Calculations on TaNb2P3 (I41md) with MACE-MPA-0 (machine-learned potential) yield an atomic volume of 15.5 Å³/atom.